First-principles data

Q: What does r²SCAN shifted to the HSE06 gap give for ZnGaAsS (space group R3m)?
A: The n_o(589 nm) is 3.08 and the refractive index at 589 nm for light polarized along c is 2.91.

Q: What does r2SCAN give for B2GaInN4 (space group I-42m, No. 121)?
A: The conduction-band effective mass is 0.28 m_0.